DFT results

According to r2SCAN, CoMnP (space group Pnma) has an absorption of a small sphere in water (400 to 700 nm) of 13 μm²/μm³ and an absorption of a small sphere in water (700 to 1350 nm) of 3.8 μm²/μm³.